* In5 Li1 Y6 (space group Cmmm): r²SCAN worst-axis ρ0λ 39.8 ×10⁻¹⁶ Ω m²
* Ir3Zn7 (space group C2/m): r²SCAN worst-axis ρ0λ 21.6 ×10⁻¹⁶ Ω m²